Computed values

monoclinic AlCu$_{3}$LiSbO$_{6}$ (C2, #5) by r2SCAN => volume of the unit cell (Z = 2) 264.7 Å³
In3GaAlAs3Sb2 (Cm) by r2SCAN => volume of the unit cell 1148 Å³, number of formula units Z 4
cubic Ti$_{3}$HfC$_{4}$ (P$\bar{4}$3m, #215) by PET-OMAD-S (machine-learned potential) => unit cell volume 108.2 Å³, number of formula units Z 1
monoclinic PbBa$_{2}$SiSe$_{6}$ (C2, #5) by PET-MAD-S 1.6 (machine-learned potential) => volume of the unit cell 637.1 Å³, number of atoms in the cell 20
trigonal Rb$_{2}$CsAt$_{3}$ (P$\bar{3}$m1, #164) by N12 => unit-cell volume (6 atoms) 348.0 Å³, volume per atom 58.00 Å³
orthorhombic SnSi$_{2}$O$_{6}$ (C222, #21) by PET-MAD-S 1.6 (machine-learned potential) => unit cell volume 291.1 Å³, number of atoms in the cell 18
hexagonal PdCaO$_{3}$ (P6$_{3}$/mmc, #194) by r2SCAN => cell volume (10 atoms) 126.5 Å³
rhombohedral RuEu$_{6}$O$_{12}$ (R$\bar{3}$, #148) by r2SCAN => conventional cell volume (hexagonal axes, Z = 3) 801.4 Å³
orthorhombic SrGeOSe$_{2}$ (P2$_{1}$2$_{1}$2$_{1}$, #19) by r2SCAN => unit cell volume (20 atoms) 498.3 Å³
orthorhombic ZrSiO$_{4}$ (zirconium(IV) silicate) (Cmmm, #65) by WC => unit cell volume (12 atoms) 124.1 Å³, volume per atom 10.34 Å³
cubic potassium hexahydridosilicate by r2SCAN => cell volume (Z = 4) 466.6 Å³
tetragonal CoMgLa$_{2}$Sr (P4/mmm, #123) by r2SCAN => unit cell volume (Z = 1) 157.2 Å³, volume per atom 31.44 Å³
Ti5CN4 (R-3m) by PET-OMAD-S (machine-learned potential) => unit-cell volume (hexagonal axes, Z = 3) 281.8 Å³
hexagonal VTi (P$\bar{6}$m2, #187) by MS2 => unit cell volume (2 atoms) 30.68 Å³
AgGaSeTe (R3m) by rVV10 => unit cell volume (hexagonal axes) 670.8 Å³, number of formula units Z 6
TaNbC2 (P3m1) by MACE-MPA-0 (machine-learned potential) => cell volume V 135.1 Å³, number of atoms in the cell 12